Simulation summary

With r2SCAN, we obtain for La5N4F (Immm) a resistivity times mean free path along worst axis of 33.4 ×10⁻¹⁶ Ω m².
Calculations on Sr2RhPtAl4 (Amm2) with r2SCAN yield a resistivity times mean free path along worst axis of 26.4 ×10⁻¹⁶ Ω m².
Calculations on Sr8PdAg2 (C2/m) with r2SCAN yield a resistivity times mean free path along worst axis of 46.6 ×10⁻¹⁶ Ω m².
Calculations on La2Pt6P (C2/m) with r2SCAN yield a resistivity times mean free path along worst axis of 30.3 ×10⁻¹⁶ Ω m².
Calculations on Nb2Zn (P42/mnm) with r2SCAN yield a resistivity times mean free path along worst axis of 21.7 ×10⁻¹⁶ Ω m².
With r2SCAN, we obtain for YMg3Al8 (P3m1) a resistivity times mean free path along worst axis of 26.3 ×10⁻¹⁶ Ω m².
Calculations on Au5In (Cmmm) with r2SCAN yield a resistivity times mean free path along worst axis of 11.3 ×10⁻¹⁶ Ω m².
With r2SCAN, we obtain for CrU2S6 (P21/c) a resistivity times mean free path along worst axis of 273 ×10⁻¹⁶ Ω m² and a spin polarisation of current of 95 %.
Calculations on Hf2NbGa (P4/mmm) with r2SCAN yield a resistivity times mean free path along worst axis of 21.8 ×10⁻¹⁶ Ω m².
Calculations on Ti3Ni2Ga3 (P-62m) with r2SCAN yield a resistivity times mean free path along worst axis of 26.1 ×10⁻¹⁶ Ω m².